UPu₆O₁₂ (#148)
functional: HSE06
calculated band gap in one spin channel: 5.54 eV

Ra2TaMoO6 (Fm-3m)
functional: r2SCAN+U
electron density-of-states effective mass: 1.6 m₀
effective density of states in the conduction band at room temperature: 5e+19 cm^-3
energy of the next same-spin conduction band above the lowest conduction band: 0.70 eV
effective mass of holes: 1.8 m₀
density of states effective mass of holes: 3.2 m₀
effective DOS Nv (T = 300 K): 1.5e+20 cm^-3

Nd2Fe12P7 (P-6)
functional: r2SCAN
largest sphere-integrated spin magnetic moment (4f moments omitted): 2.88 μB

CdSbS₂Cl (#62), Sb-site Te (TeSb)
functional: r2SCAN with HSE06 band edges
photoluminescence linewidth at room temperature for recombination of a valence-band hole with the defect in charge state 0: 0.49 eV

MgPd(111) deposited on InSiTe₃(0001)
functional: r2SCAN+rVV10
remark: this method failed a lab check: work of separation
ideal work of separation: 1.29 J/m^2

ordered IrGa₀.₂Al₀.₈ (#123), at the lattice parameters of Co₅GaAl₄
functional: PBEsol
bulk modulus B: 516 GPa

BaHo2PdO5 (P4/mbm)
functional: HSE06
remark: 4f levels left out
calculated band-gap energy: 3.84 eV

barytocalcite Ba₀.₅Ca₀.₅CO₃, Ba-site K (KBa)
functional: r2SCAN with HSE06 band edges
remark: further charges may be stable
number of unpaired electrons in the 0 charge state: 1
number of unpaired electrons in the -1 charge state: 0.00

ordered Mg₀.₅Cd₀.₅GeAs₂ (#82), As vacancy (VAs)
functional: r2SCAN+rVV10 with HSE06 band edges
full width at half maximum of the emission band at room temperature for electron capture at charge 0: 0.24 eV

Tl2PtI6 (P21/c)
functional: r2SCAN+rVV10
calculated band-gap energy: 0.81 eV

Nd₂InN₃ (#62)
functional: r2SCAN
remark: 4f moments left out
net spin moment: 0.00 μB/atom

CoB4O7 (Cmcm), at 300 K
functional: r2SCAN+U
frequency below which phonons contribute 50% of κL in 100 nm grains: 144 cm-1
frequency below which phonons contribute 90% of κL in 100 nm grains: 494 cm-1